Calculated properties

We ran GGA-PBEsol on In6BiSb2Se3 (C2/m) and found that its unit cell volume is 631.2 Å³, its number of atoms in the cell is 24 and its volume per atom is 26.30 Å³.
When AuAl2Ag (Cmmm, No. 65) is calculated with LDA, the unit cell volume (Z = 2) is 131.3 Å³.
We ran r²SCAN on Au2Ti5N4 (R-3m) and found that its cell volume V (hexagonal axes) is 384.4 Å³ and its number of atoms in the cell is 33.
We ran GGA-PBE on Al2PSb (R3m, No. 160) and found that its conventional cell volume (hexagonal axes, 12 atoms) is 303.2 Å³.
We ran r²SCAN on VBe2N3 (Cmc21, No. 36) and found that its cell volume (24 atoms) is 207.6 Å³.
When AgSbO2 (C2/m, No. 12) is calculated with SevenNet-0 (machine-learned potential), the cell volume is 290.5 Å³ and the number of formula units Z is 4.
We ran MACE-MPA-0 (machine-learned potential) on Sc2ZrS (C2/m) and found that its cell volume V is 174.1 Å³, its number of atoms in the cell is 8 and its volume per atom is 21.76 Å³.
We ran r²SCAN on Al3FeNb2 (Cmcm, No. 63) and found that its cell volume V (24 atoms) is 363.4 Å³ and its volume per atom is 15.14 Å³.
When Al3CuLiNiZr3 (P-62c, No. 190) is calculated with r²SCAN, the unit cell volume (Z = 2) is 298.0 Å³ and the volume per atom is 16.56 Å³.
We ran SevenNet-0 (machine-learned potential) on Y2CaO4 (Cmcm, No. 63) and found that its volume of the unit cell is 406.3 Å³ and its number of formula units Z is 4.
When CoGdB2 (Cc, No. 9) is calculated with GGA-PBEsol, the cell volume V (Z = 4) is 213.0 Å³.
When HgNa2Cl3 (P-3m1, No. 164) is calculated with PET-OMAD-S (machine-learned potential), the cell volume V is 141.8 Å³, the number of formula units Z is 1 and the volume per atom is 23.63 Å³.